Crystal & Symmetry & Theory & Volume of the unit cell (Z = 2) [Å³] & Volume per atom [Å³] \\
\hline
tetragonal VZrTiN$_3$ & I4mm & DFT-PBEsol & 120.4 & 10.04 \\